Task: estimate the SevenNet-l3i5 (machine-learned potential) result for PdNiGeSi (Pm).
Answer: volume of the conventional unit cell (8 atoms) 114.9 Å³

Task: estimate the r2SCAN+rVV10 result for Tl<sub>4</sub>Br<sub>3</sub>F<sub>2</sub> (C2/m, monoclinic).
Answer: volume of the conventional unit cell 495.0 Å³ and number of atoms in the cell 18

Task: estimate the r2SCAN result for MgCd2STe2 (C2).
Answer: volume of the conventional unit cell (12 atoms) 334.0 Å³ and volume per atom 27.84 Å³

Q: What does revTPSS give for Ge2TeS3 (C2)?
A: The volume of the conventional unit cell (12 atoms) is 303.1 Å³.

Task: estimate the MACE-MPA-0+D3(BJ) (machine-learned potential) result for InSbSe<sub>3</sub> (C2/m, monoclinic).
Answer: volume of the conventional unit cell 510.9 Å³, number of formula units Z 4 and volume per atom 25.55 Å³

Task: estimate the PBEsol result for Mn<sub>2</sub>FeGe (F-43m, cubic) (remark: doubtful).
Answer: volume of the conventional unit cell 178.7 Å³ and number of atoms in the cell 16

Q: What does r2SCAN give for WTaNbAl<sub>9</sub> (Fmm2, orthorhombic)?
A: The volume of the conventional unit cell (48 atoms) is 739.1 Å³.

Task: estimate the PET-MAD-S 1.6 (machine-learned potential) result for MgAl2S4 (Fd-3m).
Answer: volume of the conventional unit cell (Z = 8) 1059 Å³

Task: estimate the r2SCAN result for BaMg2Sn (P4/nmm).
Answer: volume of the conventional unit cell 990.1 Å³ and number of formula units Z 8

Task: estimate the PBEsol result for NbTi3O8 (Immm).
Answer: volume of the conventional unit cell (24 atoms) 256.9 Å³

Q: What does vdW-DF3-opt1 give for Zr3O (P-31c)?
A: The volume of the conventional unit cell is 281.5 Å³ and the number of formula units Z is 4.

Q: What does r2SCAN+U+rVV10 give for RbMnAuCl<sub>6</sub> (C2, monoclinic)?
A: The volume of the conventional unit cell (Z = 2) is 531.5 Å³.

Task: estimate the HSE06 result for Al5P2Sb3 (R3m).
Answer: volume of the conventional unit cell (hexagonal axes) 767.8 Å³, number of formula units Z 3 and volume per atom 25.59 Å³

Task: estimate the r2SCAN result for CaPd<sub>2</sub>In<sub>7</sub> (I4/mmm, tetragonal).
Answer: volume of the conventional unit cell (Z = 2) 463.6 Å³ and volume per atom 23.18 Å³

Task: estimate the r2SCAN result for V<sub>4</sub>CP<sub>3</sub> (P6<sub>3</sub>/mmc, hexagonal).
Answer: volume of the conventional unit cell (Z = 2) 193.4 Å³

Q: What does rev-vdW-DF2 give for SnMgO2 (P4/nmm)?
A: The volume of the conventional unit cell is 118.9 Å³, the number of atoms in the cell is 8 and the volume per atom is 14.86 Å³.